Calculated properties

DFT (r2SCAN) gives monoclinic Rb3Cd2SbO6 (space group C2/m) a number of electrons in occupied 5p states per Sb atom of 1.1, a band center ε_5p − E_VBM of occupied Sb states of -3.66 eV, a number of electrons in occupied 2p states per O atom of 5.2 and a band center ε_2p − E_VBM of occupied O states of -1.79 eV.
DFT (r2SCAN) gives tetragonal lithium cyanamide (Li2CN2) (space group I4/mmm) a first moment of the normalized lithium partial phonon density of states of 409 cm⁻¹, a first moment of the normalized carbon partial phonon density of states of 864 cm⁻¹ and a first moment of the normalized nitrogen partial phonon density of states of 574 cm⁻¹.
r²SCAN+rVV10 gives a monoclinic Ag2CdSiTeSe3(0 0 1) slab (space group Cm) (remark: may be polar) a γ_surf of 0.88 J/m^2.
DFT (r2SCAN) gives the (20-1) surface of α-Ga4GeO8 (space group C2/m) (ending in O over Ga, from the bulk band edges) an E_vac − E_VBM of 9.17 eV.
DFT (r2SCAN) gives AuGe2SiP4 (space group Fmm2) a worst-axis ρ_0λ of 124 ×10⁻¹⁶ Ω m².
DFT (r2SCAN) gives LuNiAl2 (space group Cmcm) an interband imaginary permittivity ε″ at 3 eV of 12 and an interband imaginary permittivity ε″ at 5 eV of 8.5.
DFT-LDA gives tetragonal Lu2NbPO8 (space group P-42m) a ⟨ε_∞⟩ of 4.491, an orientationally averaged refractive index in the long-wavelength limit of 2.119 and a double refraction (n_e − n_o) of 0.097.
AM05 gives Hf2CoNiSi2Ge2 (space group P1) (P1 order with 50% unlike pairs) a DOS near E_F (about ±0.4 eV) of 0.385 states/eV per atom.
r²SCAN+rVV10 with HSE06 band edges gives Fd-3m HfMo2(110) on F-43m ScPtSb(110) (remark: this method failed a lab check: a barrier's change between two metals on one substrate) an electron barrier height of 0.898 eV and a hole barrier height of -0.121 eV.
DFT (r2SCAN) predicts that rhombohedral SiBPN4 (space group R3) has a frequency ω of the strongest infrared-active mode of 1236 cm⁻¹, an intensity of the strongest IR band of 3274 km/mol, a sum of infrared (IR) band intensities of 10070 km/mol and a maximum polar-mode LO frequency ω_LO of 1538 cm⁻¹.
DFT (r2SCAN) predicts that hexagonal yttrium hydroxide has a pressure dependence ∂ν_i/∂P of the highest-frequency vibration of 2.2 cm-1/GPa, a Grueneisen coefficient of the highest-lying vibrational mode of 0.05, a γ_min for phonon modes with ω ≥ 50 cm-1 of -7.63 and a K_0 of 80 GPa.
DFT (r2SCAN) predicts that monoclinic Li2YReN4 (space group C2) has a principal EFG component V_zz at the Y site of 5.88 ×10²¹ V/m², an electric field gradient asymmetry η at the yttrium nucleus of 0.43, a principal EFG component V_zz at the Re site of 20.5 ×10²¹ V/m², an electric field gradient asymmetry η at the rhenium nucleus of 0.79, a magnitude of the Re quadrupole coupling constant of 961 MHz and a highest nuclear quadrupole resonance frequency of rhenium of 263 MHz.
r²SCAN+rVV10 gives amorphous Ge19Se72S9 (remark: a learned potential made the glass; this method failed its lab check; its conductivities tend to be low) a vibrational thermal conductivity at 100 K in the Allen–Feldman model of 0.122 W m-1 K-1, a vibrational thermal conductivity at 150 K in the Allen–Feldman model of 0.129 W m-1 K-1, a vibrational thermal conductivity at 200 K in the Allen–Feldman model of 0.132 W m-1 K-1, a vibrational thermal conductivity at 250 K in the Allen–Feldman model of 0.134 W m-1 K-1, a vibrational thermal conductivity at 400 K in the Allen–Feldman model of 0.135 W m-1 K-1 and a vibrational thermal conductivity at 500 K in the Allen–Feldman model of 0.136 W m-1 K-1.
RPA on RPBE's orbitals, for r²SCAN's lowest face predicts that orthorhombic LaCu3Al2 (space group Cmmm) has a surface energy γ (RPA) of 1.48 J/m^2.
r²SCAN+rVV10 gives a SrF2(111) (Fm-3m)/KLaS2(0001) (R-3m) stack a work of separation per unit area of 0.41 J/m^2, a minimum distance across the interface d_min of 2.69 Å and an interfacial dipole energy of 1.44 eV.
r²SCAN+U gives a mullite-type Bi2Fe4O9(1 0 0) slab (outermost layer Bi, subsurface FeO) a calculated surface band gap of 2.21 eV.
hybrid DFT (HSE06) predicts that the C–Zn complex (C_O–Zn_In) in c-indium oxide has a binding energy (E_F at the CBM, energy cost of separating the pair) of 1.92 eV and a binding energy (neutral pair from neutral constituents, energy cost of separating the pair) of 3.72 eV.
DFT (r2SCAN) predicts that interstitial H (H_i) in cubic Co3Al (space group Pm-3m) has a change in total magnetization of the cell upon insertion of one H atom of -1.54 μ_B and a decrease in total magnetic moment on adding one H atom of 1.54 μ_B.
vdW-DF gives TiCo (space group Pm-3m) (-2.4% uniaxial strain along [111]) (remark: doubtful) a largest local magnetic moment (spin contribution) of 0.809 μ_B.
DFT (r2SCAN) predicts that orthorhombic LaRhS3 (space group Pnma) has a frequency ω of the strongest infrared-active mode of 279 cm⁻¹, an intensity of the strongest IR band of 519 km/mol, a sum of infrared (IR) band intensities of 1683 km/mol and a maximum polar-mode LO frequency ω_LO of 346 cm⁻¹.
DFT (r2SCAN) predicts that La on Hf's site next to P on Si's site in HfSiO4 (space group I41/amd) (remark: La_Hf–P_Si(-4) has rearranged away from the named sites; some electrons of La_Hf–P_Si(-4) may be the host's own; La_Hf–P_Si(-4) may not be converged) has a transition level ε(4−/2−) measured from the VBM of 5.89 eV.
hybrid DFT (HSE06) predicts that In2GaAlP4 (space group I-42m) has a calculated energy band gap of 2.19 eV. In the lab, Al0.25Ga0.25In0.5P (alloy, F-43m) shows a band gap of 2.25 eV (disordered alloy, at direct-indirect crossover composition).
r²SCAN and r²SCAN+rVV10 predicts that orthorhombic digallium pentatelluride (Ga2Te5) (space group Cmc2_1) has a max. EO coefficient r_ij of 11.4 pm/V, a maximum electro-optic figure of merit n³r of 435 pm/V and a largest n³r divided by the dielectric constant along the field of 34.0 pm/V.
r²SCAN+U gives Ag2Mn(BO3)2 (space group R-3) (at 600 K) a median phonon group velocity (heat-carrying modes, minimum-κ direction) of 2.4 km s⁻¹ and a κ-weighted median phonon lifetime for transport along the least conductive direction of 3.4 ps.
DFT (r2SCAN) gives W3Mo (space group Fm-3m) a theoretical density of 16.97 g/cm3, a decomposition energy (negative if stable) of 2 meV atom⁻¹, an E_coh of 7.39 eV/atom and an electronic density of states at the Fermi level N(E_F) of 0.45 per eV per atom.
SevenNet-l3i5 (machine-learned potential) predicts that tetragonal CdCo2P2 (space group I4/mmm) has a softest optical mode frequency at q = 0 (negative if unstable) of 83.87 cm⁻¹.
hybrid DFT (HSE06) predicts that monoclinic CsRbPdSe2 (space group C2/m) (C2/m-type order, 36% pairs of dissimilar atoms) has a volume per atom of 31.3 Å³ per atom.
r²SCAN with HSE06 band edges gives a Te-for-Sb substitution (Te_Sb) in half-Heusler NbRuSb (growth conditions giving the lowest defect formation energy) (remark: further charges may be stable) an energy of defect formation with the Fermi level at the gap centre of -0.24 eV.
DFT (r2SCAN) gives orthorhombic Ca4Au10In3 (space group Cmce) an unscreened Drude plasma frequency ħω_p of 3.20 eV, a minimum unscreened plasma energy over polarizations of 3.09 eV, a ħω of the lowest plasmon of 10.89 eV, a negative of the ratio of the real to the imaginary part of the permittivity at 633 nm of 1.0, a solar absorptance α_s (opaque) of 27 % and a daylight transmission at 10 nm thickness of 28 %.
DFT (r2SCAN) predicts that tetragonal MnNiAl2 (space group P4/mmm) has a N(E_F) of 0.46 per eV per atom.
hybrid DFT (HSE06) gives tetragonal MgNbSb (space group P4/nmm) a volume per atom of 21.3 Å³ per atom.
DFT (r2SCAN) predicts that a neutral F vacancy in Sr2SnS3F2 (space group Pnma) (F-rich) has an unrelaxed formation energy E_f of 6.68 eV.